First-principles data

RbK2Cu3AsP [R3m, #160] | DFT-LDA (remark: doubtful) | static dielectric constant ε$_0$ 12